Calculated properties

CdAlAsSe in No. 160
functional: HSE06
cell volume V (hexagonal axes, 12 atoms): 305.5 Å³

tantalum platinum nickel silicide TaPtNi₂Si₄ in No. 6
functional: PBEsol
cell volume (Z = 1): 107.0 Å³

cadmium tin selenide Cd₄SnSe₅ in No. 139
functional: PBEsol
cell volume: 460.1 Å³
number of formula units Z: 2

In₄P₃As in No. 38
functional: PBE
volume of the unit cell: 435.2 Å³
number of formula units Z: 2

Sr-Mg-Pd-Hg compound SrMgPd₂Hg in No. 119
functional: r2SCAN+SOC
conventional cell volume: 222.1 Å³
number of formula units Z: 2

lithium scandium iron germanide LiScFe₂Ge₂ in No. 31
functional: r2SCAN
unit cell volume (12 atoms): 191.5 Å³

U₈P₃S₄ in No. 166
functional: r2SCAN
cell volume (hexagonal axes): 1068 Å³
number of atoms in the cell: 45

InAlNSb in No. 8
functional: PBEsol
unit cell volume (16 atoms): 312.7 Å³
volume per atom: 19.55 Å³

CdSiN2 in Pna21
functional: HSE06
unit cell volume (16 atoms): 188.8 Å³

Nb-Cd-Ag compound NbCd₂Ag in No. 123
functional: mBEEF
volume of the conventional unit cell (Z = 1): 74.35 Å³
volume per atom: 18.59 Å³

potassium gold antimonide K₃Au₃Sb₂ in No. 166
functional: PBE
unit-cell volume (hexagonal axes, 24 atoms): 763.0 Å³

Zr2CrSi2 in P4/mbm
functional: r2SCAN
unit-cell volume (Z = 2): 171.3 Å³

HfZr2GeO8 in P2/m
functional: r2SCAN
unit cell volume (12 atoms): 142.7 Å³

Pt₄Se₃S in No. 121
functional: HSE06
volume of the unit cell: 333.5 Å³
number of formula units Z: 2

Sr-Ga-Al compound SrGa₂Al in No. 62
functional: PBEsol
cell volume (16 atoms): 356.8 Å³

scheelite-type CaMoO4 in I41/a
functional: PBEsol
volume of the conventional unit cell: 305.9 Å³
number of atoms in the cell: 24
volume per atom: 12.75 Å³